Computed values

Ge₄Hf₂Zn in Cmcm, No. 63 by r2SCAN => N(EF) with SOC 0.20 per eV per atom
InMg₂NaSSe₃ in Cm, No. 8 by PET-OMAD-S (machine-learned potential) => volume 27.1 Å^3/atom